r2SCAN meta-GGA predicts that BaCo2In9 (P6/mmm) has a ρλ along the worst axis of 46.7 ×10⁻¹⁶ Ω m².
HSE06 + SOC predicts that n-type carriers in pyrochlore yttrium pyrogermanate has an absolute Seebeck coefficient S(T = 600 K) at doping level N = 1e+18 cm⁻³ of -443 uV/K, an absolute Seebeck coefficient S(T = 600 K) at doping level N = 1e+19 cm⁻³ of -249 uV/K and an absolute Seebeck coefficient S(T = 600 K) at doping level N = 1e+20 cm⁻³ of -91 uV/K.